| formula | symmetry | system | theory | remark | result |
|---|---|---|---|---|---|
| Mn₃O₈Zn₂ | P6₃mc | - | r²SCAN+U | - | bandgap pressure coefficient α_P 6.9 meV/GPa; calculated slope of E_g versus the natural logarithm of volume -1.12 eV; calculated a_V (lowest direct gap) -1.73 eV; normalized volume derivative of the magnetic moment, (V/M)(dM/dV) 0.41; modulus of hydrostatic compression 163 GPa |
| AsBi₄La₅ | I4/mmm | - | r²SCAN+rVV10 | - | La 5d partial density of states at the Fermi level per eV per La atom 0.072; La 4f partial density of states at the Fermi level per eV per La atom 0.020; Bi 6s partial density of states at the Fermi level per eV per Bi atom 0.00; Bi 6p partial density of states at the Fermi level per eV per Bi atom 0.078; As 4s partial density of states at the Fermi level per eV per As atom 0.00; As 4p partial density of states at the Fermi level per eV per As atom 0.025 |
| AgAu₂Zn | P4/mmm | Nᵢ× center, pure-element reservoirs, 32-atom supercell | SevenNet-0 (machine-learned potential) | - | defect formation energy 2.25 eV |
| wurtsalt N₂ZnZr | - | - | evGW0 | - | calculated bandgap energy 3.30 eV |
| Mg₄Se₅Te₃Zn₄ | P1 | - | PET-OMat-S+D3(BJ) (machine-learned potential) | - | bulk modulus K 49 GPa |
| Pb₀.₆₂₂Ge₀.₃₇₈Se | Fm-3m | random solid solution | r²SCAN+rVV10 | The cell didn't keep the structure that is given, since the atoms of one kind of site moved 0.12 Å together, so its values are those of a distorted form | average length of the lead–selenium bonds in this structure 3.06 Å; average length of the germanium–selenium bonds in this structure 2.95 Å |
| AlS₆Sc₂Y | R3 | temp. 600 K | DFT (r2SCAN) | - | κ_ph 1.9 W/mK; κ_L (isotopically pure) 1.9 W/mK; lattice thermal conductivity at a grain size of 100 nm 1.5 W/mK; thermal diffusivity of the lattice 0.98 mm²/s; constant-volume heat capacity 1.90 MJ/(m³ K); heat-capacity-weighted phonon–phonon linewidth in per cent of frequency 5.2 |
| MnO₄SiZn | Cmcm | - | r²SCAN+U | - | T_CW -88 K |